DFT results

- VIr2Rh [#123]: r2SCAN+SOC formation energy per atom -0.50 eV/atom
- CdHg6SeTe2S4 [#8]: DFT (LDA) (remark: doubtful: it includes the strain energy of another functional's geometry) formation energy per atom -0.25 eV/atom
- CSi11 [#156]: DFT (r2SCAN) formation energy per atom 0.18 eV/atom
- ordered NbSeI0.5Br0.5 [#44]: r2SCAN+rVV10 formation energy per atom -1.00 eV/atom
- Hf3S5Se [#8]: PET-MAD-S 1.6+D3(BJ) (machine-learned potential) formation energy per atom -1.84 eV/atom
- ErU2O2S3 [#139]: DFT (r2SCAN) formation energy per atom -2.78 eV/atom
- CrC [P63/mmc]: DFT-PBEsol formation energy per atom -0.08 eV/atom
- Cs2PtICl3 [#38]: r2SCAN+rVV10 formation energy per atom -1.50 eV/atom
- Li7NbO6 [#146]: DFT (r2SCAN) formation energy per atom -2.32 eV/atom
- VPt [Pm-3m]: PET-OMat-S (machine-learned potential) formation energy per atom -0.25 eV/atom
- Li2Mg30Zn8O39 [#123]: DFT (r2SCAN) formation energy per atom -2.62 eV/atom
- Rb2CeS3 [C2/m]: r2SCAN+rVV10 formation energy per atom -1.81 eV/atom